DFT-PBEsol predicts that kesterite copper manganese tin sulfide (remark: not the ground state) has a volume of the conventional unit cell of 313.8 Å³, a number of formula units Z of 2 and a volume per atom of 19.61 Å³.